Crystal & Space group & Case & Theory & Frequency at which the normalised accumulated lattice thermal conductivity reaches 50% [cm⁻¹] & Frequency at which the normalised accumulated lattice thermal conductivity reaches 90% [cm⁻¹] \\
\hline
Ga2TeSe2 & Cc & at 600 K & r2SCAN+rVV10 & 28 & 77 \\